{"compound": "PtP2S6", "space_group": "C2", "system": "Se on S's site, site 4c at 0.24 0.16 0.24, in the growth that favours it most", "method": "r2SCAN+rVV10 with HSE06 band edges", "remark": "further charges may be stable", "defect formation energy E^f for a mid-gap Fermi level [eV]": 0.18}
{"compound": "CaMgAsCl", "space_group": "R-3m", "method": "PBEsol+D3(BJ)", "remark": "doubtful: it relaxed to a cell whose proportions differ from the given one's by over 8%", "frequency of the lowest Γ-point optical mode (negative values denote imaginary frequencies) [cm⁻¹]": 85.08}